- Ba<sub>2</sub>IrPdIn<sub>4</sub> (#38): r²SCAN volume of the conventional unit cell (Z = 2) 427.4 Å³, volume per atom 26.71 Å³
- 4H-SnS<sub>2</sub>: HSE06+D3 unit-cell volume (6 atoms) 130.9 Å³, volume per atom 21.81 Å³
- Na<sub>3</sub>Co<sub>3</sub>MnO<sub>8</sub> (#166): r²SCAN+U volume of the conventional unit cell (hexagonal axes, Z = 3) 449.6 Å³
- Sc<sub>2</sub>InGaN<sub>4</sub> (#5): PET-OMAD-S (machine-learned potential) unit-cell volume 356.1 Å³, number of formula units Z 4, volume per atom 11.13 Å³